DFT results

## hexagonal MoAlB4 (P6/mmm)
OFR2 results
unit cell volume (6 atoms): 51.80 Å³

## rhombohedral SrPtSi2 (R-3m)
PET-OMat-S (machine-learned potential) results
unit-cell volume (hexagonal axes): 250.3 Å³
number of formula units Z: 3